{"formula": "hexagonal VCo7 intermetallic", "sg": "P-6m2", "xc": "r²SCAN+DMFT at 600 K with a fixed double counting, paramagnetic", "theoretical paramagnetic-phase band gap from dynamical mean-field theory [eV]": 0.0, "maximum DMFT instantaneous local moment √⟨m_z²⟩ [μ_B]": 1.84, "largest PM-state long-lived site magnetic moment along one axis calculated with DMFT [μ_B]": 0.56}
{"formula": "VPd5", "sg": "P4/mmm", "case": "double counting: fixed, bands: pbesol, kelvin: 600", "xc": "PBEsol+DMFT at 600 K with a fixed double counting, paramagnetic", "theoretical paramagnetic-phase band gap from dynamical mean-field theory [eV]": 0.0, "m*/m_band (DMFT)": 1.50, "DMFT Sommerfeld coefficient per mole of formula units [mJ/(mol K²)]": 12.9, "largest PM-state long-lived site magnetic moment along one axis calculated with DMFT [μ_B]": 0.86, "maximum DMFT instantaneous local moment √⟨m_z²⟩ [μ_B]": 2.09}
{"formula": "Ti3Zn", "sg": "Pm-3m", "xc": "PBEsol+DMFT at 600 K with a fixed double counting, paramagnetic", "theoretical paramagnetic-phase band gap from dynamical mean-field theory [eV]": 0.0, "m*/m_band (DMFT)": 1.27, "DMFT Sommerfeld coefficient per mole of formula units [mJ/(mol K²)]": 12.0, "maximum DMFT instantaneous local moment √⟨m_z²⟩ [μ_B]": 1.72, "largest PM-state long-lived site magnetic moment along one axis calculated with DMFT [μ_B]": 0.27}
{"formula": "tetragonal Nb2Fe intermetallic", "sg": "I4/mmm", "case": "double counting: fixed, bands: pbesol, kelvin: 600", "xc": "PBEsol+DMFT at 600 K with a fixed double counting, paramagnetic", "theoretical paramagnetic-phase band gap from dynamical mean-field theory [eV]": 0.0, "m*/m_band (DMFT)": 1.89, "DMFT Sommerfeld coefficient per mole of formula units [mJ/(mol K²)]": 15.4, "largest PM-state long-lived site magnetic moment along one axis calculated with DMFT [μ_B]": 0.83, "maximum DMFT instantaneous local moment √⟨m_z²⟩ [μ_B]": 1.93}
{"formula": "orthorhombic FeGaSi (iron gallium silicide)", "sg": "Fddd", "xc": "r²SCAN+DMFT at 600 K with a fixed double counting, paramagnetic", "theoretical paramagnetic-phase band gap from dynamical mean-field theory [eV]": 0.0}
{"formula": "orthorhombic YSc5Fe10Be2 intermetallic", "sg": "Imm2", "case": "double counting: fixed, bands: pbesol, kelvin: 600", "xc": "PBEsol+DMFT at 600 K with a fixed double counting, paramagnetic", "theoretical paramagnetic-phase band gap from dynamical mean-field theory [eV]": 0.0, "m*/m_band (DMFT)": 2.22, "DMFT Sommerfeld coefficient per mole of formula units [mJ/(mol K²)]": 138.2, "largest PM-state long-lived site magnetic moment along one axis calculated with DMFT [μ_B]": 1.15, "maximum DMFT instantaneous local moment √⟨m_z²⟩ [μ_B]": 2.10}
{"formula": "tetragonal Nb5S4 (niobium sulfide)", "sg": "I4/m", "xc": "PBEsol+DMFT at 600 K with a fixed double counting, paramagnetic", "theoretical paramagnetic-phase band gap from dynamical mean-field theory [eV]": 0.0, "m*/m_band (DMFT)": 1.11, "DMFT Sommerfeld coefficient per mole of formula units [mJ/(mol K²)]": 12.3, "equal-time local moment from DMFT [μ_B]": 1.691, "long-time local moment from DMFT [μ_B]": 0.09}
{"formula": "monoclinic ZnTi5N6 (zinc titanium nitride)", "sg": "C2/m", "xc": "PBEsol+DMFT at 600 K with a fixed double counting, paramagnetic", "theoretical paramagnetic-phase band gap from dynamical mean-field theory [eV]": 0.0, "m*/m_band (DMFT)": 1.18, "DMFT Sommerfeld coefficient per mole of formula units [mJ/(mol K²)]": 12.8, "maximum DMFT instantaneous local moment √⟨m_z²⟩ [μ_B]": 1.43, "largest PM-state long-lived site magnetic moment along one axis calculated with DMFT [μ_B]": 0.09}
{"formula": "HfMoC2", "sg": "R3m", "xc": "r²SCAN+DMFT at 600 K with a fixed double counting, paramagnetic", "theoretical paramagnetic-phase band gap from dynamical mean-field theory [eV]": 0.0, "m*/m_band (DMFT)": 1.00, "DMFT Sommerfeld coefficient per mole of formula units [mJ/(mol K²)]": 0.3, "maximum DMFT instantaneous local moment √⟨m_z²⟩ [μ_B]": 1.71, "largest PM-state long-lived site magnetic moment along one axis calculated with DMFT [μ_B]": 0.10}
{"formula": "rhombohedral Co12Ni intermetallic", "sg": "R-3", "case": "u: 6.7, double counting: fixed, bands: pbesol, kelvin: 600", "xc": "PBEsol+DMFT at 600 K with U = 6.7 eV and a fixed double counting, paramagnetic", "theoretical paramagnetic-phase band gap from dynamical mean-field theory [eV]": 0.0, "m*/m_band (DMFT)": 2.16, "DMFT Sommerfeld coefficient per mole of formula units [mJ/(mol K²)]": 171.4, "largest PM-state long-lived site magnetic moment along one axis calculated with DMFT [μ_B]": 0.75, "maximum DMFT instantaneous local moment √⟨m_z²⟩ [μ_B]": 1.62}
{"formula": "hexagonal ScZrVFe3 intermetallic", "sg": "P63mc", "case": "double counting: fixed, bands: pbesol, kelvin: 600", "xc": "PBEsol+DMFT at 600 K with a fixed double counting, paramagnetic", "theoretical paramagnetic-phase band gap from dynamical mean-field theory [eV]": 0.0, "m*/m_band (DMFT)": 1.80, "DMFT Sommerfeld coefficient per mole of formula units [mJ/(mol K²)]": 56.6, "largest PM-state long-lived site magnetic moment along one axis calculated with DMFT [μ_B]": 0.76, "maximum DMFT instantaneous local moment √⟨m_z²⟩ [μ_B]": 1.97}
{"formula": "rhombohedral Y2Co3Ru intermetallic", "sg": "R-3m", "case": "double counting: fixed, bands: r2scan, kelvin: 600", "xc": "r²SCAN+DMFT at 600 K with a fixed double counting, paramagnetic", "theoretical paramagnetic-phase band gap from dynamical mean-field theory [eV]": 0.0, "largest PM-state long-lived site magnetic moment along one axis calculated with DMFT [μ_B]": 0.40, "maximum DMFT instantaneous local moment √⟨m_z²⟩ [μ_B]": 1.49}